Simulation summary

BaCd (Pm-3m) was studied in MACE-MPA-0 (machine-learned potential), where its volume of the conventional unit cell (Z = 1) equals 76.60 Å³.

Ba3ZrO5 (Immm) was studied in r2SCAN, where its volume of the conventional unit cell (Z = 2) equals 326.0 Å³.

Within r2SCAN, CeSbO4Cl (C2/m) is found to have a volume of the conventional unit cell (Z = 4) of 492.5 Å³.

NbNO (C2/m) was studied in PBEsol, where its volume of the conventional unit cell equals 320.8 Å³ and its number of formula units Z equals 8.

fresnoite-type Ba2VSi2O8 was studied in r2SCAN, where its volume of the conventional unit cell equals 378.0 Å³ and its number of formula units Z equals 2.

NaInGeS4 (I-4) was studied in WC, where its volume of the conventional unit cell equals 368.7 Å³, its number of formula units Z equals 2 and its volume per atom equals 26.34 Å³.

Within PBE, Ta2Nb3C2N3 (Amm2) is found to have a volume of the conventional unit cell (20 atoms) of 223.3 Å³.

KNa2P (Pmmn) was studied in HSE03, where its volume of the conventional unit cell equals 225.4 Å³, its number of atoms in the cell equals 8 and its volume per atom equals 28.18 Å³.

Within PET-OMAD-S (machine-learned potential), RuGa (R-3m) is found to have a volume of the conventional unit cell (hexagonal axes) of 80.04 Å³, a number of atoms in the cell of 6 and a volume per atom of 13.34 Å³.

Within vdW-DF-cx, β-zirconium nitride chloride is found to have a volume of the conventional unit cell (hexagonal axes, Z = 6) of 312.2 Å³ and a volume per atom of 17.34 Å³.

Within PBE+U, Mg9Eu4Sm7Ni4 (Cmmm) is found to have a volume of the conventional unit cell (48 atoms) of 1273 Å³.

Ca3Mg3N4 (C2) was studied in PBEsol, where its volume of the conventional unit cell equals 298.4 Å³ and its number of atoms in the cell equals 20.

Within PBE, AuCuSn8 (C222) is found to have a volume of the conventional unit cell of 509.8 Å³ and a number of formula units Z of 2.

Within r²SCAN+U, Ca24Co5ScO36 (P-3) is found to have a volume of the conventional unit cell (Z = 1) of 807.8 Å³.

Li2ZnGaAlS5 (C2) was studied in r²SCAN+rVV10, where its volume of the conventional unit cell (Z = 4) equals 781.2 Å³.

Within PET-OMat-S (machine-learned potential), FeTi2S2Se2 (C2/m) is found to have a volume of the conventional unit cell of 241.9 Å³, a number of formula units Z of 2 and a volume per atom of 17.28 Å³.

Within PBE+D3(BJ), WMoS4 (P-6m2) is found to have a volume of the conventional unit cell (6 atoms) of 104.0 Å³.

Within MACE-MPA-0+D3(BJ) (machine-learned potential), TaVNb2O10 (Pm) (remark: doubtful: it relaxed to a cell whose proportions differ from the given one's by over 8%) is found to have a volume of the conventional unit cell of 225.2 Å³ and a number of formula units Z of 1.

Nb8Re (I4/mmm) was studied in PBEsol, where its volume of the conventional unit cell (18 atoms) equals 307.6 Å³.

Within r2SCAN, Pb3SnSeS3 (Cm) is found to have a volume of the conventional unit cell of 431.6 Å³ and a number of formula units Z of 2.

GdNbSiN4 (Cmcm) was studied in r2SCAN, where its volume of the conventional unit cell (Z = 4) equals 306.9 Å³.

Within HSE06, olivine-type Mg2GeSe4 is found to have a volume of the conventional unit cell (28 atoms) of 673.1 Å³.

Ag2IrGa (P2/m) was studied in r2SCAN, where its volume of the conventional unit cell (Z = 4) equals 248.5 Å³.

Within r²SCAN+U, Na3Li3CoCl8 (R-3m) is found to have a volume of the conventional unit cell (hexagonal axes, 45 atoms) of 912.6 Å³.

Within PBEsol, HfSeI2 (R3m) (remark: doubtful: it relaxed to a cell whose proportions differ from the given one's by over 8%) is found to have a volume of the conventional unit cell (hexagonal axes) of 390.2 Å³ and a number of atoms in the cell of 12.

Within r2SCAN, CoWN2 (R3m) is found to have a volume of the conventional unit cell (hexagonal axes, 12 atoms) of 115.9 Å³ and a volume per atom of 9.660 Å³.

Cd2HgZnTe4 (P3m1) was studied in rMS-RPBEl, where its volume of the conventional unit cell (8 atoms) equals 272.6 Å³ and its volume per atom equals 34.07 Å³.

Within r²SCAN+U, CuHgPdO4 (Imma) is found to have a volume of the conventional unit cell of 344.7 Å³, a number of formula units Z of 4 and a volume per atom of 12.31 Å³.

Within OFR2, B3PSb2 (P3m1) is found to have a volume of the conventional unit cell of 95.81 Å³ and a number of formula units Z of 1.

Within LDA, CdSnO2 (P4mm) is found to have a volume of the conventional unit cell of 64.16 Å³ and a number of formula units Z of 1.

Within HSE06, ZrCuSiAs-type LaZnAsO is found to have a volume of the conventional unit cell (8 atoms) of 153.0 Å³.

rock-salt hafnium nitride was studied in PBEsol, where its volume of the conventional unit cell equals 91.55 Å³ and its number of atoms in the cell equals 8.